Computed values

Task: estimate the DFT (r2SCAN) result for YRh4Zn3 (P4/mmm).
Answer: unit-cell volume 118.7 Å³, number of atoms in the cell 8 and volume per atom 14.84 Å³

Q: What does DFT (r2SCAN) give for La3InO6 (Cmc21)?
A: The unit cell volume (Z = 4) is 658.4 Å³.